Simulation summary

r2SCAN gives Mn2CuSe2S2 (F-43m) an E_above_hull of 8 meV atom⁻¹, a cohesive energy of 3.76 eV per atom, a DOS at EF of 0.36 per eV per atom, a bare Sommerfeld coefficient of 6.02 mJ/(mol K²) and a density of 4.98 g/cm3.

r2SCAN predicts that Ti4CuAuN2 (P-6m2) has an E_above_hull of 103 meV atom⁻¹, a cohesive energy of 5.56 eV per atom, a DOS at EF of 0.35 per eV per atom, a bare Sommerfeld coefficient of 6.72 mJ/(mol K²), a density of 7.75 g/cm3 and an energy of formation including the spin-orbit interaction of -1.110 eV per atom.

r2SCAN+U+rVV10 gives V2RbBr6 (C2/m) an E_above_hull of 43 meV atom⁻¹, a DOS at EF of 0.41 per eV per atom, a bare Sommerfeld coefficient of 8.73 mJ/(mol K²) and a density of 3.78 g/cm3.

r2SCAN predicts that Al3GaZn2 (P6_3/mmc) has an E_above_hull of 47 meV atom⁻¹, a cohesive energy of 2.71 eV per atom, a DOS at EF of 0.31 per eV per atom, a bare Sommerfeld coefficient of 4.38 mJ/(mol K²) and a density of 4.99 g/cm3.

r2SCAN gives Pt3Ni (R-3m) an E_above_hull of 3 meV atom⁻¹, a cohesive energy of 5.52 eV per atom, a DOS at EF of 0.77 per eV per atom, a bare Sommerfeld coefficient of 7.28 mJ/(mol K²), a density of 18.54 g/cm3 and an energy of formation including the spin-orbit interaction of -0.086 eV per atom.

r2SCAN gives AgCaSrSi3 (Fmmm) an E_above_hull of 8 meV atom⁻¹, a cohesive energy of 3.97 eV per atom, a DOS at EF of 0.12 per eV per atom, a bare Sommerfeld coefficient of 1.62 mJ/(mol K²) and a density of 3.89 g/cm3.

r2SCAN gives Mg4Ba9H (I4/m) an E_above_hull of 24 meV atom⁻¹, a cohesive energy of 2.05 eV per atom, a DOS at EF of 0.83 per eV per atom, a bare Sommerfeld coefficient of 27.3 mJ/(mol K²) and a density of 3.43 g/cm3.

r2SCAN+rVV10 predicts that Re2OBr8 (P-1) has an E_above_hull of 28 meV atom⁻¹, a cohesive energy of 3.31 eV per atom, a DOS at EF of 0.20 per eV per atom, a bare Sommerfeld coefficient of 5.2 mJ/(mol K²), a density of 5.49 g/cm3 and an energy of formation including the spin-orbit interaction of -0.514 eV per atom.

r2SCAN gives IrNbP (P-62m) an E_above_hull of 79 meV atom⁻¹, a cohesive energy of 6.48 eV per atom, a DOS at EF of 0.59 per eV per atom, a bare Sommerfeld coefficient of 4.17 mJ/(mol K²), a density of 12.06 g/cm3 and an energy of formation including the spin-orbit interaction of -0.815 eV per atom.

r2SCAN predicts that VFeRuGa (F-43m) has an E_above_hull of 57 meV atom⁻¹, a cohesive energy of 4.93 eV per atom, a DOS at EF of 0.08 per eV per atom, a bare Sommerfeld coefficient of 0.80 mJ/(mol K²) and a density of 9.20 g/cm3.

r2SCAN predicts that AgMg2Sr (Cmcm) has an E_above_hull of 0.0 meV atom⁻¹, a cohesive energy of 2.22 eV per atom, a DOS at EF of 0.52 per eV per atom, a bare Sommerfeld coefficient of 4.88 mJ/(mol K²) and a density of 3.74 g/cm3.

r2SCAN predicts that BiZnAu6 (P4/mmm) has an E_above_hull of 95 meV atom⁻¹, a cohesive energy of 3.02 eV per atom, a DOS at EF of 0.39 per eV per atom, a bare Sommerfeld coefficient of 7.36 mJ/(mol K²), a density of 16.21 g/cm3 and an energy of formation including the spin-orbit interaction of 0.042 eV per atom.

r2SCAN predicts that HfPd2Pt (P4/mmm) has an E_above_hull of 0.0 meV atom⁻¹, a cohesive energy of 6.04 eV per atom, a DOS at EF of 0.11 per eV per atom, a bare Sommerfeld coefficient of 1.00 mJ/(mol K²), a density of 15.34 g/cm3 and an energy of formation including the spin-orbit interaction of -0.974 eV per atom.

r2SCAN predicts that Pd2Ca2Sr3 (C2/m) has an E_above_hull of 29 meV atom⁻¹, a cohesive energy of 2.95 eV per atom, a DOS at EF of 0.43 per eV per atom, a bare Sommerfeld coefficient of 7.14 mJ/(mol K²) and a density of 3.83 g/cm3.

r2SCAN gives BiInAu5 (P4/mmm) an E_above_hull of 70 meV atom⁻¹, a cohesive energy of 3.13 eV per atom, a DOS at EF of 0.33 per eV per atom, a bare Sommerfeld coefficient of 5.46 mJ/(mol K²), a density of 14.77 g/cm3 and an energy of formation including the spin-orbit interaction of 0.007 eV per atom.

r2SCAN gives Pd3Ge4 (R-3m) an E_above_hull of 125 meV atom⁻¹, a cohesive energy of 4.21 eV per atom, a DOS at EF of 0.36 per eV per atom, a bare Sommerfeld coefficient of 6.02 mJ/(mol K²) and a density of 8.31 g/cm3.